Calculated properties

| Formula | Symmetry | Case | Functional | Result |
|---|---|---|---|---|
| Pa9AcO20 | P-1 | - | r²SCAN | magnetisation μ_0M 0.22 T; spin polarization at E_F 99 % |
| FePS | P21/c | - | r²SCAN | first-neighbor distance r(Fe–S) 2.18 Å; first-neighbor distance r(P–S) 2.22 Å |
| ivsite (Na3HS2O8) | - | (010) face, outermost layer half a layer of Na, subsurface O, from the bulk band edges | r²SCAN | surface electron affinity 0.27 eV |
| La2Mg3Co2Al | Cm | - | r²SCAN | volume-specific absorption cross-section σ_abs/V of a small sphere in H₂O (400–700 nm) 16 μm²/μm³; volume-specific absorption cross-section σ_abs/V of a small sphere in H₂O (700–1350 nm) 6.4 μm²/μm³ |